cubic O6OsRa2Y [Fm-3m], Mössbauer signal from 189Os nuclei / r²SCAN / Os IS (vs. 189Ir source): -0.05 mm/s
tetragonal GdLaO2Os2P2 [P4mm], Mössbauer signal from 189Os nuclei / r²SCAN / Os IS (vs. 189Ir source): 0.50 mm/s
rhombohedral Ca3NaO6Os [R-3c], Mössbauer signal from 189Os nuclei / r²SCAN / Os IS (vs. 189Ir source): -0.27 mm/s
orthorhombic H7K3Os [Fmm2], Mössbauer signal from 189Os nuclei / r²SCAN / Os IS (vs. 189Ir source): 0.10 mm/s
cubic Ba4ClO18Os6 [I23], Mössbauer signal from 189Os nuclei / r²SCAN / Os IS (vs. 189Ir source): 0.07 mm/s
triclinic Br6HOsRb [P1], Mössbauer signal from 189Os nuclei / r2SCAN+rVV10 / Os IS (vs. 189Ir source): 1.03 mm/s
orthorhombic NaO6OsYb2 [Pmn21], Mössbauer signal from 189Os nuclei / r²SCAN / Os IS (vs. 189Ir source): -0.33 mm/s
trigonal CsFeO6Os [P312], Mössbauer signal from 189Os nuclei / r²SCAN / Os IS (vs. 189Ir source): -2.60 mm/s